r²SCAN predicts that rhombohedral Ca3YRh8 intermetallic in R3m has a G of 57.4 GPa, an elastic modulus of 152 GPa, a lateral contraction ratio ν of 0.32, a mass per unit volume of 8.13 g/cm^3, a bulk modulus of 144 GPa and a universal anisotropy index (5G_V/GR + KV/KR − 6) of 0.20.
r²SCAN gives the V 2p photoelectron line of orthorhombic BaV10O15 (barium vanadium oxide) in Cmce (reference: vanadium, in space group 229) an initial-state contribution to the core-level shift of 0.29 eV.
r²SCAN gives tetragonal Mg8Sb (magnesium antimonide) in I4/mmm a mean atoms-in-molecules (AIM) basin volume for Mg of 19.0 Å³ and a mean atoms-in-molecules (AIM) basin volume for Sb of 52.6 Å³.
r²SCAN gives hexagonal GdCo3Ga2 intermetallic in P6/mmm a m(Ga) of 0.04 μB.
r²SCAN predicts that triclinic Dy2Cu(SO4)2(TeO3)2 in P-1 (at 600 K) has a frequency at which the normalised accumulated lattice thermal conductivity reaches 50% of 46 cm^-1 and a frequency at which the normalised accumulated lattice thermal conductivity reaches 90% of 327 cm^-1.
r2SCAN+rVV10 with HSE06 band edges gives InGaSb2(100) [zincblende (110)] with a rhombohedral CuAlO2(01-12) overlayer a hole barrier from CuAlO2 into InGaSb2 of -1.64 eV and an electron barrier from InGaSb2 into CuAlO2 of 1.74 eV.
r2SCAN with HSE06 band edges gives MoNi3 on 4H-SiC(0001) (remark: this method failed its lab check) an n-type Schottky barrier of 1.52 eV and a p-type Schottky barrier of 1.61 eV.
r2SCAN+U predicts that CuAs2O6 in C2/m has a mass per unit volume of 5.76 g/cm^3 and an energy above the lowest-energy combination of other phases of -16 meV atom⁻¹.